{"compound": "stannite CuZn2GaSe4", "space_group": "I-42m", "system": "temperature: 300, mass of: Se, mass: 32.1", "method": "Boltzmann equation in r2SCAN, with Se's mass set to 32.1", "coherence fraction κC/(κP + κC) at 300 K from r2SCAN BTE calculations with one element's mass modified [%]": 1.10, "relative weight of four-phonon processes in the scattering of heat-conducting phonons at 300 K after changing the mass of one atomic species (r2SCAN Boltzmann transport) [%]": 19.8, "Λ50 at 300 K (phonon BTE, r2SCAN, mass of one element changed) [nm]": 249.9, "κph,a (300 K, r2SCAN BTE, modified mass for one atomic species) [W m-1 K-1]": 14.09, "κl,b (300 K, BTE, r2SCAN, mass substitution on one element) [W m-1 K-1]": 14.09, "r²SCAN Boltzmann transport lattice thermal conductivity κ_lat along c at 300 K with an artificial mass for one element [W m-1 K-1]": 15.02}
{"compound": "silver zinc gallium telluride (AgZnGaTe3)", "space_group": "Cm", "system": "temperature: 300, grain: 20, mass of: Te, mass: 79.0", "method": "Boltzmann equation in r2SCAN+rVV10, with Te's mass set to 79", "coherence fraction κC/(κP + κC) at 300 K from r2SCAN BTE calculations with one element's mass modified [%]": 2.64, "relative weight of four-phonon processes in the scattering of heat-conducting phonons at 300 K after changing the mass of one atomic species (r2SCAN Boltzmann transport) [%]": 24.4, "Λ50 at 300 K (phonon BTE, r2SCAN, mass of one element changed) [nm]": 91.8, "κph,a (300 K, r2SCAN BTE, modified mass for one atomic species) [W m-1 K-1]": 2.70, "κl,b (300 K, BTE, r2SCAN, mass substitution on one element) [W m-1 K-1]": 3.41, "r²SCAN Boltzmann transport lattice thermal conductivity κ_lat along c at 300 K with an artificial mass for one element [W m-1 K-1]": 2.58}